Simulation summary

Calculations on AlB3N4 (space group P-43m) with PBE yield a cell volume (8 atoms) of 56.61 Å³.
With r²SCAN+rVV10, we obtain for Ca2ScAsS2 (space group I4/mmm) a unit cell volume of 1837 Å³ and a number of atoms in the cell of 84.
With PBEsol, we obtain for Cd2PI (space group R3m) a cell volume (hexagonal axes) of 370.4 Å³ and a number of atoms in the cell of 12.
Calculations on B2 ruthenium aluminide with OFR2 yield a volume of the unit cell (Z = 1) of 26.40 Å³.
With r²SCAN+rVV10, we obtain for KYZrS4 (space group Pmma) a cell volume (14 atoms) of 386.8 Å³.
With PBEsol, we obtain for Zr2Zn3Ga (space group Pmm2) a cell volume V (Z = 1) of 99.91 Å³ and a volume per atom of 16.65 Å³.
Calculations on elpasolite cesium sodium lanthanum chloride (space group Fm-3m) with PBE yield a volume of the conventional unit cell of 1387 Å³ and a number of formula units Z of 4.
Calculations on VCo (space group Pm-3m) with r²SCAN yield a unit-cell volume of 24.08 Å³ and a number of atoms in the cell of 2.
With HSE06, we obtain for full-Heusler Ru2HfSn a unit cell volume of 258.9 Å³ and a number of formula units Z of 4.
With revTPSS, we obtain for NaMnF3 (space group Pnma) a unit cell volume (Z = 4) of 257.8 Å³.
With r²SCAN, we obtain for NbCu3 (space group P63/mmc) a conventional cell volume of 106.3 Å³ and a number of atoms in the cell of 8.
Calculations on Ti4ZrC4 (space group I4/m) with r²SCAN yield a unit cell volume of 214.9 Å³, a number of formula units Z of 2 and a volume per atom of 11.94 Å³.
Calculations on Mg3Cu3Bi4 (space group P-43m) with PET-OMat-S (machine-learned potential) yield a unit cell volume of 275.5 Å³, a number of formula units Z of 1 and a volume per atom of 27.55 Å³.
Calculations on TiVTa2O8 (space group Imm2) with r²SCAN yield a volume of the unit cell (Z = 2) of 268.0 Å³.
With PET-OMat-S (machine-learned potential), we obtain for Zr3Rh6Fe2Co (space group C2/m) (remark: not the ground state) a cell volume V (Z = 2) of 362.8 Å³ and a volume per atom of 15.12 Å³.
Calculations on VZr2CN2 (space group P3m1) with PET-OMAD-S (machine-learned potential) yield a conventional cell volume (6 atoms) of 65.17 Å³.
Calculations on Ba4Pt2AuZn (space group P-6m2) with WC yield a unit cell volume (8 atoms) of 285.3 Å³.
Calculations on CsCdBiBr6 (space group P312) with HSE06 yield a unit cell volume of 383.2 Å³ and a number of atoms in the cell of 9.
With MACE-MPA-0 (machine-learned potential), we obtain for manganese hexafluorotitanate (space group P-1) a unit cell volume of 129.9 Å³ and a number of formula units Z of 1.
With optB86b-vdW, we obtain for ReAsF (space group P-6m2) a cell volume of 89.08 Å³ and a number of formula units Z of 2.
With r²SCAN+rVV10, we obtain for La2ZrSe5 (space group Pnma) a unit cell volume of 793.9 Å³, a number of atoms in the cell of 32 and a volume per atom of 24.81 Å³.
Calculations on Pd2CdZn6 (space group P-62m) with rev-vdW-DF2 yield a volume of the conventional unit cell of 138.6 Å³ and a number of atoms in the cell of 9.
Calculations on C6H3F5O3Se (space group P-1) with HSE06+D3(BJ) yield a volume of the conventional unit cell of 422.5 Å³ and a number of formula units Z of 2.
Calculations on In2SiO5 (space group C2/m) with r²SCAN yield a unit cell volume of 460.5 Å³ and a number of atoms in the cell of 32.
Calculations on PdAg2Zn3 (space group Cmmm) with r²SCAN yield a cell volume V (Z = 4) of 359.5 Å³.
With mBEEF, we obtain for Mg2BeZnSe4 (space group I-42m) a unit cell volume (16 atoms) of 366.2 Å³.
Calculations on CH4N2Se (space group P21212) with HSE06+D3 yield a cell volume (16 atoms) of 191.6 Å³.
Calculations on Hf8Co4Sn3Sb (space group Cm) with PBEsol yield a volume of the conventional unit cell of 605.8 Å³ and a number of atoms in the cell of 32.
Calculations on NaTl-type lithium aluminide with r²SCAN+rVV10 yield a cell volume V of 254.2 Å³ and a number of formula units Z of 8.
Calculations on Ni22InB6 (space group F-43m) with PBE yield a unit cell volume of 1154 Å³ and a number of formula units Z of 4.
With PBEsol, we obtain for CaMg3Se4 (space group Cm) a cell volume (16 atoms) of 448.3 Å³ and a volume per atom of 28.02 Å³.
Calculations on Zr2VC2N (space group P-3m1) with PET-OMAD-S (machine-learned potential) yield a cell volume V (Z = 1) of 66.13 Å³.